Computed values

TaOsSi in P-62m by r2SCAN meta-GGA -> volume of the unit cell 132.8 Å³, number of atoms in the cell 9
Na2Be4B4O11 in #1 by AM05 -> volume of the unit cell (Z = 8) 1640 Å³, volume per atom 9.760 Å³
AuNaS2 in #127 by PET-MAD-S 1.6+D3(BJ) (machine-learned potential) -> volume of the unit cell 164.6 Å³, number of formula units Z 2
BiCoZr in #216 by WC -> volume of the unit cell (Z = 4) 232.1 Å³